Computed values

Compound & Space group & Method & Result \\
\hline
BiAlTeO6 & No. 163 & r2SCAN meta-GGA & volume of the unit cell 224.1 Å³; number of atoms in the cell 18 \\
Ag6ReCl12 & No. 148 & r2SCAN+rVV10 & volume of the unit cell (hexagonal axes, Z = 3) 1306 Å³ \\
Nb2MoTe4 & No. 1 & r2SCAN+rVV10 & volume of the unit cell 375.2 Å³; number of atoms in the cell 14 \\
Pd9InSn2 & No. 164 & GGA-PBEsol & volume of the unit cell 188.0 Å³; number of atoms in the cell 12 \\